{"formula": "chromium(III) selenide (Cr2Se3)", "sg": "#163", "xc": "PET-OMat-S (machine-learned potential)", "cell volume V (Z = 4) [Å³]": 412.7}
{"formula": "MgZr2Ti", "sg": "#123", "xc": "r2SCAN-L", "unit cell volume (Z = 1) [Å³]": 85.71, "volume per atom [Å³]": 21.43}